[DFT-r2SCAN] Al₆Hf₂Sc in P6/mmm: hull distance = 85 meV per atom, cohesive energy = 4.69 eV atom⁻¹, density of states at the Fermi level = 0.33 per eV per atom, unenhanced Sommerfeld coefficient γ = 7.02 mJ/(mol K²), ρ = 5.90 g/cm^3, ΔEf with SOC = -0.432 eV atom⁻¹
[r2SCAN+U] SrCo₂V₂O₈ (strontium cobalt vanadate) in I4₁cd: Cv(50 K) = 42 J/(mol K), Cv(100 K) = 112 J/(mol K), Cv(200 K) = 200 J/(mol K), Cv(298 K) = 246 J/(mol K), Cv(600 K) = 298 J/(mol K), Cv(1000 K) = 313 J/(mol K)
[r2SCAN+rVV10] Ca₂SrBaSb₂O in I4mm: Cv(50 K) = 65.1 J/(mol K), Cv(100 K) = 120.4 J/(mol K), Cv(200 K) = 156.1 J/(mol K), Cv(298 K) = 165.2 J/(mol K), Cv(600 K) = 172.2 J/(mol K), Cv(1000 K) = 173.6 J/(mol K)
[DFT-r2SCAN] VCoP2 in Pmc21: hull distance = 82 meV per atom, cohesive energy = 4.70 eV atom⁻¹, density of states at the Fermi level = 0.30 per eV per atom, unenhanced Sommerfeld coefficient γ = 2.88 mJ/(mol K²), ρ = 5.78 g/cm^3
[PBEsol+DMFT] VHfN₂ in P6̄: electronic specific heat coefficient Cel/T = 9.124 mJ/(mol K²)
[r2SCAN, quasi-harmonic to first order, at constant pressure, with the electrons' part, if any] CoMoSi in Pnma: Cp(300 K) from r2SCAN = 66.3 J/(mol K)
[r2SCAN+rVV10] amorphous As43S40Se17 (remark: a learned potential made the glass): vibrational entropy at room temperature = 4.41 k_B per atom, zero point energy EZP = 33.5 meV per atom
[DFT-r2SCAN] RhTa₈ in I4/mmm: hull distance = 2 meV per atom, cohesive energy = 7.84 eV atom⁻¹, density of states at the Fermi level = 0.81 per eV per atom, unenhanced Sommerfeld coefficient γ = 17.10 mJ/(mol K²), ρ = 16.39 g/cm^3, ΔEf with SOC = -0.168 eV atom⁻¹